{"compound": "Au2AsPSe8", "space_group": "P1, No. 1", "method": "PBE0-1/3", "remark": "doubtful: it includes the strain energy of another functional's geometry", "alloy formation enthalpy from the P-1 parent compounds AuPSe4 and AuAsSe4 [meV atom⁻¹]": -0.406}